Computed values

When HfPtAl (P-62m) is calculated with DFT (r2SCAN), the volume of the conventional unit cell is 156.0 Å³, the number of atoms in the cell is 9 and the volume per atom is 17.33 Å³.
We ran DFT (r2SCAN) on alpha-europium molybdate and found that its unit cell volume (68 atoms) is 946.6 Å³.
When rhombohedral Nb3WMo3 (R3m, #160) is calculated with DFT (PBEsol), the cell volume V (hexagonal axes) is 350.4 Å³ and the number of atoms in the cell is 21.
When orthorhombic Ta2SiGe (Pmmm, #47) is calculated with DFT (r2SCAN), the conventional cell volume is 64.73 Å³, the number of formula units Z is 1 and the volume per atom is 16.18 Å³.
We ran DFT (PBE) on WAu (Pm-3m) and found that its unit cell volume is 33.70 Å³ and its number of atoms in the cell is 2.
We ran DFT (r2SCAN) on rhombohedral Ir4Cu (R-3m, #166) and found that its unit cell volume (hexagonal axes, Z = 3) is 206.5 Å³ and its volume per atom is 13.77 Å³.
When monoclinic Ni5S8 (C2/m, #12) is calculated with MACE-MPA-0 (machine-learned potential), the cell volume V is 412.3 Å³, the number of atoms in the cell is 26 and the volume per atom is 15.86 Å³.
We ran DFT (r2SCAN) on orthorhombic RbNa2B6O10Cl (P2_12_12_1, #19) and found that its volume of the conventional unit cell is 1023 Å³, its number of formula units Z is 4 and its volume per atom is 12.79 Å³.